Computed values

formula	symmetry	case	method	remark	result
monoclinic KSr₂IO₆	P2₁/c, no. 14	-	r²SCAN	has imaginary modes; without LO-TO splitting	highest zone-center phonon frequency 706 cm-1
triclinic C₁₄H₁₀O₂N₂Br₂	P1̄, no. 2	-	r2SCAN+rVV10	-	hole mass (at 15° from the normal to the ab plane) 0.61 m_e; hole mass (at 13° from b) 2.3 m_e
rhombohedral RuPt₂Al₄	R3̄m, no. 166	-	r²SCAN	-	volume 15.1 Å³/atom
orthorhombic CaZn₂Ti₂O₇	Imm2, no. 44	for T = 300 K	r²SCAN	-	median free path (heat carriers) 22 nm; median speed (heat carriers) 3.2 km/s; median lifetime (heat carriers) 6.4 ps
monoclinic BaCa₃ZnTe₅	Cm, no. 8	-	GGA-PBEsol	without LO-TO splitting	highest zone-center phonon frequency 207 cm-1
trigonal HgGa₂Si₆S₂	P3̄m1, no. 164	-	r2SCAN+rVV10	-	net magnetic moment 0.00 μB/atom
tetragonal niobium arsenide	I4₁md, no. 109	for T = 600 K	r²SCAN	-	cubic forces at classical thermal displacements percent of harmonic 18; four phonon percent of heat carrying phonons scattering 14; tunnelling percent of conductivity 1
orthorhombic Fe₂PdO	Ima2, no. 46	-	r²SCAN	-	volume 12.9 Å³/atom
hexagonal lithium borocarbide	P6₃/mmc, no. 194	-	r²SCAN	-	formation energy -0.51 eV/atom
orthorhombic Ti₂NiB₂	Cmmm, no. 65	compare: mixture	GGA-PBEsol	-	volume in PBEsol 10.29 Å³ per atom; formation energy in PBEsol -0.817 eV per atom; largest moment on an atom in PBEsol 0.00 μB
tetragonal ordered Rb₀.₂₅Na₀.₇₅Li₃SiO₄	I4/m, no. 87	for T = 600 K	r²SCAN	-	lattice thermal conductivity 1.8 W/(m K); isotopically pure lattice thermal conductivity 1.8 W/(m K); lattice thermal conductivity in 100 nm grains 1.6 W/(m K); lattice thermal diffusivity 0.49 mm²/s; isochoric heat capacity 3.62 MJ/(m³ K); heat capacity weighted anharmonic linewidth percent of frequency 7.6
hexagonal Ca₂La₃Bi₃	P6₃/mcm, no. 193	-	r2SCAN+rVV10	-	electrons per atom (filled shells, La 5d) 2.2; band centre from the Fermi level (filled shells, La 5d) -1.81 eV; electrons per atom (filled shells, La 4f) 0.1; band centre from the Fermi level (filled shells, La 4f) -1.76 eV; electrons per atom (filled shells, Bi 6s) 1.7; band centre from the Fermi level (filled shells, Bi 6s) -11.19 eV